Simulation summary

crystal  symmetry  case  functional  remark  Seebeck coefficient at 900 K (doping 1e+18 per cm³) [μV/K]  Seebeck coefficient at 900 K (doping 1e+19 per cm³) [μV/K]  Seebeck coefficient at 900 K (doping 1e+20 per cm³) [μV/K]  Seebeck coefficient at 900 K (doping 1e+21 per cm³) [μV/K]
CaBi2HfO6  R3  holes  r²SCAN + SOC  The holes are so heavy that they may hop rather than move in bands, which the calculation assumes  863  664  466  268